formula & space group & functional & net spin moment [Bohr magnetons per atom] \\
\hline
TiTaZn2 & P4/mmm, no. 123 & r²SCAN & 0.2 \\